DFT results

[DFT (r2SCAN)] Ti4CrIr3 [P4/mmm], 193Ir nuclear gamma resonance (NGR) spectrum: average isomer shift relative to Ir metal = 1.36 mm/s
[PET-MAD-S 1.6 (machine-learned potential)] Bi3Sb2Se [P-3m1]: bulk modulus B0 = 60 GPa
[HISS+SOC] Pt3Al [Pm-3m], (110) in-plane biaxial strain of +0.8%: calculated band-gap energy = 0.00 eV
[DFT (r2SCAN)] W4Ag [I4/mmm]: lattice constant a = 3.243 angstrom, cell parameter along the c axis = 15.45 angstrom, mass density = 17.24 g/cc, mean NN distance = 2.705 angstrom
[MACE-MPA-0 (machine-learned potential)] In2MnHgF6 [Fm-3m] (remark: without LO-TO splitting): highest phonon wavenumber at q = 0 (without LO–TO splitting) = 414 cm⁻¹
[r2SCAN+SOC] PtS2 (platinum(IV) sulfide) [R-3m] (remark: The undoped crystal's own electrons and holes change the coefficient by 10 μV/K or more up to 10¹⁹ per cm³ at 900 K, and the second set's often at heavier doping and lower temperature too. Those values, of which some even have their sign reversed, hang on the gap, and on giving electrons and holes the same relaxation time. r2SCAN usually makes a gap too narrow. HSE06 gives these bands a gap of 1.55 eV): intrinsic conductivity per unit relaxation time (σ/τ) at T = 600 K = 0.0018 ×10¹⁸ per Ω m s, intrinsic conductivity per unit relaxation time (σ/τ) at T = 900 K = 0.075 ×10¹⁸ per Ω m s
[DFT (r2SCAN)] AgAlSeSO8 [C2/m], C2/m-type order, 100% pairs of dissimilar atoms: average electron effective mass = 0.59 mₑ
[DFT (r2SCAN)] MnNiPdPt [Pmmm]: cell volume per atom = 13.8 Å³ per atom